CaTa2O6 (P4_2/mnm); DFT (r2SCAN); conduction-band density-of-states effective mass: 3.0 m_0; effective density of states in the conduction band at 300 K: 1.3e+20 per cm³; gap to the next-higher conduction band: 0.43 eV; hole mass: 2.4 m_0; density of states effective mass of holes: 2.5 m_0; effective density of states in the valence band at 300 K: 9.7e+19 per cm³